DFT results

trigonal silver fulminate (AgCNO); r2SCAN shifted to the HSE06 gap; refractive index at 589 nm (across c): 1.82; refractive index at 589 nm (along c): 2.36
tetragonal La3Cd2 [I4/mmm, tetragonal]; HSEsol; theoretical band gap: 0.0 eV
β-GaS, H interstitial defect, defect formation energy minimized over growth conditions; r2SCAN+rVV10 with HSE06 band edges; formation energy with Fermi level at valence band top (charge +1): 0.81 eV; formation energy with Fermi level at valence band top (charge 0): 2.32 eV; formation energy with Fermi level at valence band top (charge -1): 3.22 eV
triclinic BaMgCo2F8 [P-1, triclinic]; r2SCAN+U; Neel temperature: 5.8 K; mean field temperature: 16 K; Curie Weiss temperature: 6.2 K; magnon bandwidth: 4.6 meV; fastest magnon speed: 0.58 km/s; slowest magnon speed: 0.19 km/s
tetragonal SrCeVO4 [I4mm, tetragonal]; r2SCAN+U; electrons per atom (filled shells, Ce 5d): 1.2; band centre from the valence band top (filled shells, Ce 5d): -4.33 eV; electrons per atom (filled shells, Ce 4f): 1.2; band centre from the valence band top (filled shells, Ce 4f): -0.35 eV; electrons per atom (filled shells, V 3d): 3.1; band centre from the valence band top (filled shells, V 3d): -2.74 eV
perovskite RbCuF3 [I4/mcm, tetragonal], at 300 kelvin; r2SCAN; lattice thermal conductivity: 2.3 W/(m K); isotopically pure lattice thermal conductivity: 2.3 W/(m K); lattice thermal conductivity in 100 nm grains: 2.0 W/(m K); lattice thermal diffusivity: 0.89 mm²/s; isochoric heat capacity: 2.61 MJ/(m³ K); heat capacity weighted anharmonic linewidth percent of frequency: 4.0
tetragonal Ba2CaPt4Sb3 [P-4m2, tetragonal]; r2SCAN+rVV10; electrons per atom (filled shells, Ba 5p): 6.0; band centre from the Fermi level (filled shells, Ba 5p): -13.62 eV; electrons per atom (filled shells, Pt 5d): 9.3; band centre from the Fermi level (filled shells, Pt 5d): -3.31 eV; electrons per atom (filled shells, Sb 5s): 1.7; band centre from the Fermi level (filled shells, Sb 5s): -10.00 eV
Bi4SnTe7 [P-3m1]; r2SCAN+SOC (remark: The undoped crystal's own electrons and holes change the coefficient by 10 μV/K or more up to 10¹⁹ per cm³ at 300 K, up to 10²⁰ at 600 K and up to 10²⁰ at 900 K, and the second set's often at heavier doping and lower temperature too. Those values, of which some even have their sign reversed, hang on the gap, and on giving electrons and holes the same relaxation time. r2SCAN usually makes a gap too narrow. HSE06 gives these bands a gap of 0.06 eV); undoped Seebeck coefficient (300 K): 80 μV/K
monoclinic Ba2BiSbO6 [C2/m, monoclinic], antisite Sb on the Bi sublattice, defect formation energy minimized over growth conditions; r2SCAN with HSE06 band edges (remark: further charges may be stable); formation energy with Fermi level in mid gap: 0.36 eV
tetragonal Ba2CdS2F2 [P-4m2, tetragonal]; r2SCAN shifted to the HSE06 gap; refractive index at 589 nm (across c): 2.14; refractive index at 589 nm (along c): 2.08
trigonal Y2ScN3 [P-3m1, trigonal], interstitial Y; HSE06 (remark: further charges may be stable); transition level above valence band (+3/+2): 0.99 eV; transition level below conduction band (+3/+2): 0.00 eV; transition level above valence band (+2/+1): 0.99 eV; transition level below conduction band (+2/+1): 0.00 eV; transition level above valence band (+1/0): 0.99 eV; transition level below conduction band (+1/0): 0.00 eV
film of Fm-3m Cu(111) on Pmn21 Ag3PS4(100); r2SCAN+rVV10 (remark: this method failed a lab check: work of separation); work of separation: 1.36 J/m²